Simulation summary

Within DFT (r2SCAN), cadmium titanium oxide (CdTiO3) [Pnma] is found to have a volume of the conventional unit cell (20 atoms) of 219.5 Å³ and a volume per atom of 10.98 Å³.
Within rev-vdW-DF2, SnGe3Se4 [Pm] is found to have a volume of the conventional unit cell of 196.3 Å³, a number of atoms in the cell of 8 and a volume per atom of 24.53 Å³.
hcp Ru [P63/mmc] was studied in DFT (r2SCAN), where its volume of the conventional unit cell (2 atoms) equals 26.98 Å³.
Within MACE-MPA-0 (machine-learned potential), AgNa2AsSe4 [I-4] is found to have a volume of the conventional unit cell (Z = 2) of 434.4 Å³ and a volume per atom of 27.15 Å³.
Within r²SCAN+U, potassium cobalt oxide (KCoO2) [C2/c] is found to have a volume of the conventional unit cell of 266.4 Å³ and a number of atoms in the cell of 16.
Within DFT (PBE), Mg3ZnO4 [Cmmm] is found to have a volume of the conventional unit cell of 159.3 Å³ and a number of atoms in the cell of 16.
Within DFT (PBEsol), strontium palladium oxide (Sr2PdO3) [Immm] is found to have a volume of the conventional unit cell of 177.7 Å³ and a number of atoms in the cell of 12.
Within DFT (PBEsol), PbSnHf2O6 [P4/mmm] is found to have a volume of the conventional unit cell (10 atoms) of 137.9 Å³.
Within DFT (PBEsol), LaFeO3 [Pm-3m] is found to have a volume of the conventional unit cell (Z = 1) of 55.20 Å³ and a volume per atom of 11.04 Å³.
Within r²SCAN+rVV10, YOI [P4/nmm] is found to have a volume of the conventional unit cell of 141.5 Å³, a number of atoms in the cell of 6 and a volume per atom of 23.58 Å³.
PSI2Br [Pnma] was studied in r²SCAN+D4, where its volume of the conventional unit cell (20 atoms) equals 756.4 Å³.
MnP-type PtGe was studied in DFT (r2SCAN), where its volume of the conventional unit cell equals 131.3 Å³, its number of formula units Z equals 4 and its volume per atom equals 16.42 Å³.
Sn2GeCuSe4 [Pm] was studied in rVV10, where its volume of the conventional unit cell equals 208.6 Å³ and its number of atoms in the cell equals 8.
Within DFT (r2SCAN), lithium tantalum niobium oxide (Li4TaNb3O12) [R3] is found to have a volume of the conventional unit cell (hexagonal axes) of 632.6 Å³, a number of formula units Z of 3 and a volume per atom of 10.54 Å³.
HfTaN [P4/nmm] was studied in DFT (r2SCAN), where its volume of the conventional unit cell (6 atoms) equals 84.42 Å³ and its volume per atom equals 14.07 Å³.
BaZnIn [P63/mmc] was studied in DFT (r2SCAN), where its volume of the conventional unit cell (12 atoms) equals 371.4 Å³.
Within Stillinger-Weber (force field), Zn5S4Te [R3m] is found to have a volume of the conventional unit cell (hexagonal axes, 30 atoms) of 653.2 Å³.
anatase-type ZrO2 [I41/amd] was studied in DFT (LDA), where its volume of the conventional unit cell equals 166.6 Å³ and its number of formula units Z equals 4.
CaYSe2 [R-3m] was studied in DFT (LDA), where its volume of the conventional unit cell (hexagonal axes, Z = 3) equals 278.0 Å³.
GaInSeTe [P3m1] was studied in HSE06+D3, where its volume of the conventional unit cell equals 244.7 Å³ and its number of atoms in the cell equals 8.
calcium mercury zinc sulfide (CaHg7Zn24S32) [Cm] was studied in r²SCANh, where its volume of the conventional unit cell equals 2700 Å³, its number of atoms in the cell equals 128 and its volume per atom equals 21.09 Å³.
Within GFN1-xTB (tight binding), zinc-blende SiGe [F-43m] is found to have a volume of the conventional unit cell of 185.1 Å³ and a number of formula units Z of 4.
Within DFT (PBEsol), W2Al intermetallic [I4/mcm] is found to have a volume of the conventional unit cell (12 atoms) of 181.4 Å³.
magnesium hafnium nitride (Mg3Hf2N4) [R-3m] was studied in DFT (r2SCAN), where its volume of the conventional unit cell (hexagonal axes, 27 atoms) equals 335.9 Å³.
RbSO2F [P21/m] was studied in r²SCAN+rVV10, where its volume of the conventional unit cell equals 183.5 Å³, its number of formula units Z equals 2 and its volume per atom equals 18.35 Å³.
Within hybrid DFT (HSE06), Ca2LaNbO6 [I4/m] is found to have a volume of the conventional unit cell of 288.2 Å³, a number of atoms in the cell of 20 and a volume per atom of 14.41 Å³.
Fr2NaGaF6 [Fm-3m] was studied in PET-MAD-S 1.6 (machine-learned potential), where its volume of the conventional unit cell equals 704.2 Å³ and its number of formula units Z equals 4.
NbV5 intermetallic [P-3m1] was studied in TM, where its volume of the conventional unit cell equals 84.51 Å³, its number of atoms in the cell equals 6 and its volume per atom equals 14.08 Å³.
Within DFT (r2SCAN), ilmenite TiNiO3 is found to have a volume of the conventional unit cell (hexagonal axes) of 300.8 Å³ and a number of atoms in the cell of 30.
Cr2SiO4 [Fddd] was studied in r²SCAN+rVV10, where its volume of the conventional unit cell (Z = 8) equals 599.8 Å³ and its volume per atom equals 10.71 Å³.
tantalum arsenide (TaAs) [I41md] was studied in DFT (PBEsol), where its volume of the conventional unit cell (Z = 4) equals 136.2 Å³ and its volume per atom equals 17.03 Å³.
EuTiO3Cl [C2/m] was studied in SevenNet-l3i5 (machine-learned potential), where its volume of the conventional unit cell (Z = 4) equals 384.8 Å³.